NaFeO2 (space group Pna21) was studied in r2SCAN+U, where its principal component of the electric field gradient at the sodium site equals -0.67 ×10²¹ V/m², its ηQ(Na) equals 0.46, its Na quadrupolar coupling magnitude equals 1.69 MHz, its highest NQR transition frequency for Na equals 0.876 MHz, its principal component of the electric field gradient at the iron site equals 0.69 ×10²¹ V/m² and its ηQ(Fe) equals 0.84.

Gd2Au (space group Pnma) was studied in r2SCAN, where its ΔHf equals -0.6 eV/atom.

Within r2SCAN+U, BiCrSnO6 (space group P42nm) is found to have a valence-band separation Ev1 − Ev2 within the VBM spin channel of 0.00 eV.

Within HSE06, CuNiF4 (space group P21/c) is found to have a high-frequency relative permittivity of 2.50, a n of 1.58, an optical anisotropy Δn of 0.043, a normal-incidence reflectance below the band gap of 0.051 and an electronic polarisability of 5.35 Å³ per formula unit.

Within r2SCAN, PbInGaF6 (space group P312) is found to have a ΔHf of -2.5 eV/atom.

amorphous Zn25.9Sn9.9In7.3O56.8 was studied in r2SCAN+rVV10 (remark: a learned potential made the glass), where its harmonic specific heat at 100 K equals 0.198 J g⁻¹ K⁻¹, its harmonic specific heat at 150 K equals 0.283 J g⁻¹ K⁻¹, its harmonic specific heat at 200 K equals 0.347 J g⁻¹ K⁻¹, its harmonic specific heat at 250 K equals 0.394 J g⁻¹ K⁻¹, its harmonic specific heat at room temperature equals 0.427 J g⁻¹ K⁻¹ and its harmonic specific heat at 400 K equals 0.469 J g⁻¹ K⁻¹.

Within r2SCAN+U, AgV2O5 (space group C2/m) is found to have a mean atomic volume of 12 Å³/atom.

Within r2SCAN+rVV10, LiGeTe2 (space group P-1) is found to have a density-of-states mass of conduction electrons of 0.34 m_0, an effective conduction band density of states (300 K) of 5.1e+18 cm⁻³, an E_CB2 − E_CB1 of 0.57 eV, an effective mass of holes of 0.70 m_0, a density-of-states mass md* for holes of 1.8 m_0 and a Nv at room temperature of 5.9e+19 cm⁻³.

AcBS3 (space group Pna21) was studied in r2SCAN, where its nearest-neighbour B–S distance equals 1.81 angstrom and its nearest-neighbour Ac–S distance equals 3.02 angstrom.

Within r2SCAN, Ba2MgZn3Ga4 (space group P-4m2) is found to have an occupation n_4p per Ga atom of 3.0 and a mean energy of the filled gallium 4p states measured from the Fermi level of -1.93 eV.

Within r2SCAN, an electron trapped by its own lattice distortion in RbZr2(PO4)3 (space group R-3c) is found to have a polaron binding energy of 0.84 eV, a level position below the CBM of 1.95 eV, a lattice distortion energy of 1.11 eV and a barrier height for site-to-site hopping of 0.31 eV.

Within r2SCAN+rVV10, Sr5Ca3Te8 (space group R-3m) (at 300 K) is found to have a 3rd-order/2nd-order force ratio in percent for thermal displacements with classical statistics of 20 and a four-phonon scattering as a percentage of all scattering of heat-carrying phonons of 10.

Zr3Ti2VPd2 (space group C2) was studied in r2SCAN, where its mean atomic volume equals 18 Å³/atom.

Within r2SCAN, Ca3Bi2Ge3O12 (space group Ia-3d) is found to have a net magnetization of 0.0 μB/atom.

Within r2SCAN, glaserite-type K3YbV2O8 is found to have an average Bader volume of K of 19.4 Å3, an average Bader volume of Yb of 12.1 Å3, an average Bader volume of V of 7.5 Å3 and an average Bader volume of O of 17.4 Å3.

The (010) facet of GaAl3O6 (space group Pna21) was studied in r2SCAN, where its γ_surf equals 1.9 J m-2.

Sr2CaS3 (space group P-3m1) was studied in r2SCAN+rVV10, where its single-axis rms displacement u_rms (Sr, 0 K) equals 0.042 angstrom, its single-axis rms displacement u_rms (Ca, 0 K) equals 0.051 angstrom and its single-axis rms displacement u_rms (S, 0 K) equals 0.053 angstrom.

Within r2SCAN, Cs3NaCd2F9 (space group P-3m1) is found to have a site-averaged Cd spin moment (incl. induced contributions) of 0.17 μ_B.

Within r2SCAN, Ti4Mn3Au (space group P4/mmm) is found to have a nearest-neighbour Ti–Mn distance of 2.54 angstrom and a nearest-neighbour Ti–Au distance of 2.84 angstrom.

Within r2SCAN+rVV10, Na3CdIn3Cl8 (space group R-3m) is found to have a distance to the convex hull of 50 meV per atom, an E_coh per atom of 3.05 eV/atom and a D_calc of 3.29 g/cm3.

Within r2SCAN+rVV10 shifted to the HSE06 gap, ScInSnBr6 (space group P312) is found to have a zero-frequency electronic refractive index of 2.14, a high-frequency relative permittivity of 4.59, an index of refraction n for 589 nm light of 2.28, a long-wavelength Δn of 0.080, a Δn(589 nm) of 0.112 and an Abbe number of 9.6.

Within r2SCAN+rVV10 and r2SCAN, GeAs2Se4 (space group R-3m) is found to have an average electronic contribution to the dielectric constant of 32.58.

Within r2SCAN, chalcocyanite (CuSO4) (at T = 600 K) is found to have a phonon frequency below which 50% of the heat is carried for a grain size of 100 nm of 68 1/cm and a phonon frequency below which 90% of the heat is carried for a grain size of 100 nm of 314 1/cm.

MgAg (110)/SrTiO3 (110) was studied in r2SCAN+rVV10, where its minimum interfacial distance equals 1.97 angstrom and its interface dipole equals 0.27 eV.